Calculated properties

| compound | symmetry | theory | formation energy [eV per atom] |
|---|---|---|---|
| triclinic SrSiHF7 | No. 1 | r2SCAN | -3.34 |
| Be3P2 | Ia-3 | r2SCAN | -0.30 |
| tetragonal cesium magnesium gallium germanide (CsMg4Ga2Ge2) | No. 123 | r2SCAN | -0.12 |
| LiB | P6/mmm | r2SCAN+rVV10 | -0.10 |
| monoclinic francium strontium bismuth arsenide (Fr2Sr2BiAs) | No. 11 | r2SCAN+rVV10 | -0.91 |
| Sr2ScO3Cl | I4mm | r2SCAN | -3.24 |
| triclinic Na10Li18Si7O28 | No. 1 | r2SCAN | -2.43 |
| RuOsO2Br4 | C2/m | optB86b-vdW | -0.58 |
| orthorhombic KGeBrCl2 | No. 33 | r2SCAN | -1.36 |
| monoclinic SrSb2O6 | No. 12 | HSE06 | -1.79 |
| Li3BiBrCl5 | P1 | PBEsol | -1.47 |
| monoclinic manganese iron carbide (Mn5FeC3) | No. 4 | r2SCAN | -0.03 |